Computed values

BaMg2Pb2 [P4/nmm], electrons | r2SCAN with spin–orbit coupling (remark: The undoped crystal's own electrons and holes change the coefficient by 10 μV/K or more up to 10²⁰ per cm³ at 300 K, up to 10²¹ at 600 K and up to 10²¹ at 900 K, and the second set's often at heavier doping and lower temperature too. Those values hang on the overlap, and on giving electrons and holes the same relaxation time. r2SCAN can close a real gap. HSE06 gives these bands no gap) | thermopower S with 1e+18 carriers/cm³ at 900 K -43 uV/K | thermopower S with 1e+19 carriers/cm³ at 900 K -43 uV/K | thermopower S with 1e+20 carriers/cm³ at 900 K -39 uV/K | thermopower S with 1e+21 carriers/cm³ at 900 K -14 uV/K
hexagonal Al5Co2 [#194], calculated at 300 K | DFT-r2SCAN (remark: metallic, and in good metals electrons carry most of the heat; the lattice part leaves out scattering by electrons, so may be too high) | phononic part of the thermal conductivity 7.6 W/m-K | isotopically pure lattice thermal conductivity 7.6 W/m-K | lattice contribution to the thermal conductivity with 100 nm grains 5.4 W/m-K | lattice thermal diffusivity α_L 2.8 mm²/s | constant-volume heat capacity 2.66 MJ/(m³ K) | anharmonic phonon linewidth as a percentage of phonon frequency (weighted by heat capacity) 0.85
tetragonal AgCu3Ga4Y2 [#115] | DFT-r2SCAN | mean atomic volume 17.4 Å³/atom
amorphous Si69B31 oxynitride with 34% N | r2SCAN with HSE06's shift (remark: a learned potential made the glass) | calculated E_Tauc 5.824 eV | optical constant n at 633 nm 1.601
trigonal Al2Cs2O7Sb2 [#164], (10-10) slab, 9.9 Å thick film | HISS | calculated energy gap 2.61 eV
hexagonal Ga3La10Te3 [#189] | DFT-r2SCAN | E_f -0.91 eV/atom
ZnPdF6 [R-3], holes | r2SCAN with spin–orbit coupling | maximum power factor divided by relaxation time at 300 K 18 ×10¹⁰ W/(m K² s) | maximum power factor divided by relaxation time at 600 K 21 ×10¹⁰ W/(m K² s) | maximum power factor divided by relaxation time at 900 K 20 ×10¹⁰ W/(m K² s)
monoclinic Ge2S3Se5Sn2 [#6], nanosheet, 2-layer slab | r2SCAN+rVV10 | calculated energy gap 0.56 eV
trigonal BiF6RbZn [#163] | r2SCAN shifted to the HSE06 gap with spin–orbit coupling | refractive index for 589 nm light polarised normal to the c axis 1.58 | refractive index at 589 nm for light polarized along c 1.53
hexagonal Al3Sc3Si2Zn [#189] | DFT-r2SCAN | density of electronic states at ε_F 0.52 per eV per atom
trigonal ordered In0.75Al0.25As [#156], biaxially strained by +0.75% in the (0001) plane | DFT-r2SCAN | lowest optical-branch frequency at the BZ center (negative for an imaginary mode) 38.52 1/cm
triclinic MnO24P6V3 [#1] | r2SCAN+U shifted to the HSE06 gap | calculated absorption onset energy minus bandgap 0.03 eV | photon energy at which the direct absorption coefficient reaches 10 μm⁻¹ 3.28 eV | linear absorption coefficient (direct transitions, 589 nm) 0.00 per μm | theoretical maximum power conversion efficiency of a 0.5 μm thick solar cell from direct absorption 15.8 %
GaBiO4 [Cmmm] | HISS (remark: doubtful) | lowest optical-branch frequency at the BZ center (negative for an imaginary mode) 135.8 1/cm
cubic FeIr7 [#225] | DFT-r2SCAN | net spin moment 0.00 Bohr magnetons per atom
monoclinic Ba2BiO6Ta, fluorine replacing oxygen (F_O), 8j site at (0.03, 0.27, 0.31) | r2SCAN with HSE06 band edges (remark: The perfect crystal gains by a distortion that a defect or a carrier set off in another calculation, so it is probably unstable at 0 K, and these numbers are for the undistorted form) | luminescence band width at 300 K for capture of a hole by the defect with charge 0 0.71 eV
orthorhombic PaRbS4Sn [#74] | r2SCAN+rVV10 shifted to the HSE06 gap | calculated absorption onset energy minus bandgap 0.72 eV | photon energy at which the direct absorption coefficient reaches 10 μm⁻¹ 3.07 eV | linear absorption coefficient (direct transitions, 589 nm) 0.85 per μm | theoretical maximum power conversion efficiency of a 0.5 μm thick solar cell from direct absorption 13.7 %
monoclinic BrF6O2Sb [#13] | r2SCAN+rVV10 | energy above the convex hull 53 meV/atom | cohesive energy E_c 3.11 eV/atom | ρ_calc 3.97 g/cm3 | formation energy per atom including spin-orbit coupling -1.576 eV/atom
tetragonal Co2CuHf3 [#123] | DFT-r2SCAN | absolute value of the spin moment μ_S at the Hf site (SOC included) 0.21 μB | absolute value of the spin moment μ_S at the Co site (SOC included) 1.47 μB | total spin magnetic moment with spin-orbit coupling 1.42 μB per formula unit
Pnma TiSi(001) on P-4m2 InGaSb2(100) [zincblende (110)] | r2SCAN+rVV10 (remark: this method failed a lab check: work of separation) | ideal work of separation (W_sep) 1.56 J m-2
triclinic CCe3I5 [#2] | r2SCAN+U | V_zz(C) -2.49 ×10²¹ V/m² | EFG asymmetry parameter η at the C site 0.04
tetragonal Ag3La4Sn [#139] | DFT-r2SCAN | reflectivity at 450 nm 46 % | reflectivity at 550 nm 47 % | reflectivity at 633 nm 57 % | reflectivity at 650 nm 58 %
rhombohedral GaMg12Pd6 [#148] | DFT-r2SCAN | reflectivity at 450 nm 61 % | reflectivity at 550 nm 68 % | reflectivity at 633 nm 72 % | reflectivity at 650 nm 73 %
cubic Ga7Pd3 [#229], conduction electrons | HSE06 with spin–orbit coupling | maximum power factor divided by relaxation time at 300 K 0.17 ×10¹⁰ W/(m K² s)
MoC(10-10) [P-6m2]/Cu(100) [Fm-3m] | r2SCAN+rVV10 | ideal work of separation (W_sep) 3.61 J m-2 | closest atomic contact across the interface 1.90 Å | contact potential difference Φ(film) − Φ(substrate) 0.896 eV